Computed values

Crystal  Space group  Theory  Result
Heusler Co2GaTi  -  DFT (PBE)  unit cell volume 198.6 Å³; number of atoms in the cell 16
Sc5Sn3  P63/mcm  DFT (r2SCAN)  unit cell volume 374.6 Å³; number of formula units Z 2; volume per atom 23.41 Å³
C2H3Cl3  Pnma, #62  r2SCAN+rVV10  unit cell volume 494.7 Å³; number of atoms in the cell 32
RhAsS  P213  PET-MAD-S 1.6 (machine-learned potential)  unit cell volume (12 atoms) 196.0 Å³
AlP2  P6/mmm, #191  DFT (PBEsol)  unit cell volume 45.08 Å³; number of formula units Z 1; volume per atom 15.03 Å³
CoGe2IrLa  I-4m2, #119  hybrid DFT (HSE06)  unit cell volume 177.7 Å³; number of atoms in the cell 10
N4Nb3Zr  Pm-3m, #221  PET-MAD-S 1.6 (machine-learned potential)  unit cell volume 89.12 Å³; number of formula units Z 1
Ba3ClInS4  I4/mcm, #140  revTPSS  unit cell volume 1011 Å³; number of atoms in the cell 36
C3Mo4  R-3m, #166  DFT (PBEsol)  unit cell volume (hexagonal axes) 235.4 Å³; number of atoms in the cell 21; volume per atom 11.21 Å³
Hf3O8Zr  Pmm2, #25  r2SCAN+rVV10  unit cell volume 132.4 Å³; number of formula units Z 1; volume per atom 11.04 Å³
Ge2MoTi2  P4/mbm, #127  DFT (r2SCAN)  unit cell volume 155.6 Å³; number of formula units Z 2
Cd2Mg2SSe3  Imm2, #44  hybrid DFT (HSE06)  unit cell volume (16 atoms) 338.1 Å³
cubic Cl2Sr  -  DFT (r2SCAN)  unit cell volume 341.6 Å³; number of atoms in the cell 12; volume per atom 28.47 Å³
Zr3GaC  Pm-3m  DFT (r2SCAN)  unit cell volume (5 atoms) 91.02 Å³
Au13Ga2  P31m, #157  DFT (r2SCAN)  unit cell volume (15 atoms) 260.1 Å³
C3MoTa3W2  P3m1, #156  DFT (r2SCAN)  unit cell volume 117.9 Å³; number of formula units Z 1; volume per atom 13.10 Å³